Task: estimate the r2SCAN result for SnGa3Pd4Sr2 [P-4m2, tetragonal].
Answer: plasma frequency 4.61 eV, rms Fermi velocity 6.25 ×10⁵ m/s, resistivity times mean free path 15.1 ×10⁻¹⁶ Ω m², lowest plasma frequency 3.30 eV, highest plasma frequency 5.14 eV and resistivity times mean free path along best axis 12.2 ×10⁻¹⁶ Ω m²

Q: What does PBEsol give for CuV3 [Cmmm, orthorhombic]?
A: The lowest optical phonon at the zone centre (negative if imaginary) is 94.46 cm⁻¹.

Q: What does r2SCAN+rVV10 give for MgCaBaSbAs [Cmc21, orthorhombic]?
A: The rms displacement along one axis at 298 K (Ba) is 0.109 Å, the rms displacement along one axis at 298 K (Ca) is 0.106 Å, the rms displacement along one axis at 298 K (Mg) is 0.107 Å, the rms displacement along one axis at 298 K (Sb) is 0.099 Å and the rms displacement along one axis at 298 K (As) is 0.094 Å.

Q: What does r2SCAN+U give for RuCuBaO5 [C2/c, monoclinic]?
A: The volume is 13.4 Å³/atom.

Q: What does HSE06 give for CrHPO3·2H2O [P212121, orthorhombic]?
A: The sizes of the largest moments within atomic spheres (Cr) is 3.13 μB.

Task: estimate the r2SCAN+rVV10 with HSE06 band edges result for a N dopant on a S site in ordered Mg0.4Cd0.6Te0.2S0.8 [I-4m2, tetragonal] (4f site at (0, 0.5, 0.64), at the chemical potential limit giving the lowest defect formation energy) (remark: further charges may be stable).
Answer: formation energy with Fermi level at valence band top (charge 0) 2.62 eV and formation energy with Fermi level at valence band top (charge -1) 3.02 eV

Task: estimate the r2SCAN+U result for RhFeSr3O6 [R-3c, rhombohedral] (temp. 600 K).
Answer: lattice thermal conductivity within one 100 nm grain (a) 2.0 W/(m K), lattice thermal conductivity within one 100 nm grain (b) 2.0 W/(m K) and lattice thermal conductivity within one 100 nm grain (c) 3.7 W/(m K)

Q: What does r2SCAN give for IrAlLi4O6 [C2, monoclinic]?
A: The states at Fermi level with spin-orbit coupling is 0.17 per eV per atom and the cohesive energy with spin-orbit coupling is 4.87 eV/atom.

Task: estimate the r2SCAN result for IrTlRbF6 [P-31c, trigonal].
Answer: nearest neighbours (Ir–F) 1.95 Å, nearest neighbours (Tl–F) 2.77 Å and nearest neighbours (Rb–F) 2.88 Å

Task: estimate the r2SCAN+rVV10 result for C14H13BrClN3O3 [P-1].
Answer: mean Bader charge (C) 0.31 e, mean Bader charge (H) 0.20 e, mean Bader charge (O) -1.20 e, mean Bader charge (N) -0.99 e, mean Bader charge (Br) -0.03 e and mean Bader charge (Cl) -0.26 e

Q: What does r2SCAN give for GaSb (001) with a TiZn3 overlayer?
A: The interface energy is 0.66 J/m².

Task: estimate the MACE-MPA-0+D3(BJ) (machine-learned potential) result for PH4Br [P4/nmm] (+1.5% shear strain between [100] and [001]).
Answer: lowest optical phonon at the zone centre (negative if imaginary) 70.71 cm⁻¹

Task: estimate the r2SCAN result for PtTiP [Pnma, orthorhombic].
Answer: energy of formation -0.99 eV/atom

Task: estimate the r2SCAN+rVV10 result for amorphous In74Sn26 oxide (remark: a learned potential made the glass).
Answer: mean Born charge (In) 3.30 e, mean Born charge (O) -2.13 e and mean Born charge (Sn) 3.97 e

Q: What does r2SCAN+rVV10 give for the 121Sb Mössbauer spectrum of RaMg2Sb2 [P-3m1]?
A: The isomer shift against InSb (Sb) is 1.39 mm/s, the quadrupole coupling (Sb) is 0.33 mm/s, the field gradient Vzz (Sb) is -0.75 ×10²¹ V/m² and the field gradient's asymmetry (Sb) is 0.00.

Task: estimate the DD-r2SCANH with spin-orbit coupling result for AgRbS3 [C2/c, monoclinic].
Answer: calculated band gap 2.60 eV

Task: estimate the mBJ result for CaBa2Se3 [P-3m1, trigonal].
Answer: mean electron mass 0.49 m_e

Task: estimate the r2SCAN+rVV10 result for Ag2BaSbTe4 [I222, orthorhombic].
Answer: states at Fermi level with spin-orbit coupling 0.51 per eV per atom

Q: What does r2SCAN give for LiBi3O4Cl2 [Amm2]?
A: The electron density of states mass is 0.71 m_e, the effective density of conduction states at 300 K is 1.5e+19 per cm³, the distance to the next conduction band is 0.73 eV, the hole mass is 2.0 m_e, the hole density of states mass is 3.5 m_e and the effective density of valence states at 300 K is 1.6e+20 per cm³.

Task: estimate the PBEsol result for ZnRuTi2 [P4/mmm, tetragonal] (+2% axial strain along [001] at fixed cross-section).
Answer: lowest optical phonon at the zone centre (negative if imaginary) 149.9 cm⁻¹

Task: estimate the r2SCAN+rVV10 result for the (21-31) surface of Zn5Eu [P6/mmm, hexagonal].
Answer: work function 3.83 eV

Q: What does r2SCAN+U give for Co5Ca6O15 [C2, monoclinic]?
A: The electron density of states mass is 8.7 m_e, the effective density of conduction states at 300 K is 6.4e+20 per cm³, the distance to the next conduction band of its spin is 0.00 eV, the distance to the conduction bottom of the other spin is 0.24 eV, the hole mass is 18 m_e and the hole density of states mass is 16 m_e.

Q: What does r2SCAN+rVV10 give for a Cu (100)/NdScO3 (101) stack (remark: this method failed a lab check: work of separation)?
A: The work of separation is 1.35 J/m².

Task: estimate the phonons at Γ and the response to a field (r2SCAN) result for ZnSr2Ge2O7 melilite.
Answer: static permittivity, as AMSET was given it 9.2 and polar phonon's effective energy 46 meV

Task: estimate the r2SCAN result for Ga5In7O18 [Cm, monoclinic].
Answer: bulk modulus 148 GPa

Task: estimate the r2SCAN+rVV10 with HSE06 band edges result for Fm-3m ZrO2(110) on F-43m InAs(110).
Answer: valence offset (film less substrate) -2.87 eV and conduction offset (film less substrate) 1.83 eV

Q: What does r2SCAN give for GaCaSr [Pnma, orthorhombic]?
A: The colour CIELAB (L*) is 83, the colour CIELAB (a*) is -3, the colour CIELAB (b*) is 16 and the colour CIELAB (C*) is 17.

Q: What does r2SCAN give for Ta2AuAl3 [P63/mmc]?
A: The calculated band gap is 0.00 eV.

Q: What does HSE06 give for CrAgP2O7 [P21/c, monoclinic]?
A: The calculated band gap is 4.71 eV.

Q: What does PET-OMat-S (machine-learned potential) give for CuW2Ta2 [I4/mmm, tetragonal] (remark: without LO-TO splitting)?
A: The top optical phonon is 190 cm-1.

Task: estimate the r2SCAN+U result for VTiO4 [C2/m, monoclinic] (temp. 300 K).
Answer: frequency below which heat is carried (50%) 76 cm-1 and frequency below which heat is carried (90%) 297 cm-1

Task: estimate the SevenNet-l3i5 (machine-learned potential) result for InCaGe [P63/mmc, hexagonal].
Answer: energy of formation -0.42 eV/atom